DFT results

Compound, Symmetry, Functional, Volume [Å³/atom]
NbTiN2, Pmc21, r²SCAN+D3(BJ)+SOC, 10.2